Simulation summary

At the HSE06 level, MgZrTa<sub>2</sub>O<sub>8</sub> [C2/c] shows a computed VBM–CBM gap of 5.8 eV.
According to r2SCAN+rVV10, Ni<sub>2</sub>TaTe<sub>3</sub> [P2<sub>1</sub>/m] has a computed VBM–CBM gap of 0.0 eV.
At the HSE06 level, CdGaSbTe [R3m] shows a computed VBM–CBM gap of 0.7 eV.
According to r²SCAN, Pb<sub>2</sub>UO<sub>5</sub> [P2/m] has a computed VBM–CBM gap of 1.3 eV.
According to HSE06, NiVO<sub>3</sub> [C2/m] has a computed VBM–CBM gap of 3.6 eV.
According to r2SCAN+rVV10, Mg<sub>2</sub>Zn<sub>2</sub>TeSe<sub>3</sub> [Amm2] has a computed VBM–CBM gap of 1.7 eV.
At the HSE06 level, a (001) slab of rutile TiO<sub>2</sub> (4.4 Å slab) shows a computed VBM–CBM gap of 3.0 eV. As measured, bulk TiO2 (rutile, P42/mnm) has a band gap of 3.0 eV (direct).
According to LDA, VWCS [R3m] has a computed VBM–CBM gap of 0.0 eV.